compound, space group, theory, result
Ca4Se3S, P4/mmm, r2SCAN+rVV10, √⟨u_c²⟩ of Ca at 298 K 0.093 angstrom; u_rms of Ca perpendicular to c at 298 K 0.094 angstrom; √⟨u_c²⟩ of Se at 298 K 0.088 angstrom; u_rms of Se perpendicular to c at 298 K 0.087 angstrom; √⟨u_c²⟩ of S at 298 K 0.088 angstrom; u_rms of S perpendicular to c at 298 K 0.094 angstrom
IrS2 (iridium(IV) sulfide), Pnma, r2SCAN, root-mean-square displacement of iridium atoms along a at 298 K 0.051 angstrom; square root of the b-axis mean-square displacement of Ir at 298 K 0.049 angstrom; √⟨u_c²⟩ of Ir at 298 K 0.053 angstrom; root-mean-square displacement of sulfur atoms along a at 298 K 0.062 angstrom; square root of the b-axis mean-square displacement of S at 298 K 0.060 angstrom; √⟨u_c²⟩ of S at 298 K 0.062 angstrom
Ca2SnO2S2, C2/m, r2SCAN, root-mean-square displacement of oxygen atoms along a at 298 K 0.087 angstrom; square root of the b-axis mean-square displacement of O at 298 K 0.096 angstrom; √⟨u_c²⟩ of O at 298 K 0.109 angstrom; root-mean-square displacement of sulfur atoms along a at 298 K 0.129 angstrom; square root of the b-axis mean-square displacement of S at 298 K 0.098 angstrom; √⟨u_c²⟩ of S at 298 K 0.102 angstrom
Ca3VN3, Cmcm, r2SCAN, root-mean-square displacement of calcium atoms along a at 298 K 0.083 angstrom; square root of the b-axis mean-square displacement of Ca at 298 K 0.084 angstrom; √⟨u_c²⟩ of Ca at 298 K 0.078 angstrom; root-mean-square displacement of vanadium atoms along a at 298 K 0.067 angstrom; square root of the b-axis mean-square displacement of V at 298 K 0.063 angstrom; √⟨u_c²⟩ of V at 298 K 0.065 angstrom
double perovskite Sr2CaWO6, P21/c, r2SCAN, root-mean-square displacement of strontium atoms along a at 298 K 0.089 angstrom; square root of the b-axis mean-square displacement of Sr at 298 K 0.090 angstrom; √⟨u_c²⟩ of Sr at 298 K 0.090 angstrom; root-mean-square displacement of calcium atoms along a at 298 K 0.073 angstrom; square root of the b-axis mean-square displacement of Ca at 298 K 0.071 angstrom; √⟨u_c²⟩ of Ca at 298 K 0.070 angstrom
Ir5Sn7, I4mm, r2SCAN, √⟨u_c²⟩ of Ir at 298 K 0.071 angstrom; u_rms of Ir perpendicular to c at 298 K 0.071 angstrom; √⟨u_c²⟩ of Sn at 298 K 0.077 angstrom; u_rms of Sn perpendicular to c at 298 K 0.072 angstrom
YRu4Sn6, I-42m, r2SCAN, √⟨u_c²⟩ of Y at 298 K 0.116 angstrom; u_rms of Y perpendicular to c at 298 K 0.117 angstrom; √⟨u_c²⟩ of Ru at 298 K 0.063 angstrom; u_rms of Ru perpendicular to c at 298 K 0.070 angstrom; √⟨u_c²⟩ of Sn at 298 K 0.079 angstrom; u_rms of Sn perpendicular to c at 298 K 0.082 angstrom
LiBaZr2F11, I4/m, r2SCAN, √⟨u_c²⟩ of Li at 298 K 0.131 angstrom; u_rms of Li perpendicular to c at 298 K 0.128 angstrom; √⟨u_c²⟩ of Ba at 298 K 0.091 angstrom; u_rms of Ba perpendicular to c at 298 K 0.106 angstrom; √⟨u_c²⟩ of Zr at 298 K 0.079 angstrom; u_rms of Zr perpendicular to c at 298 K 0.072 angstrom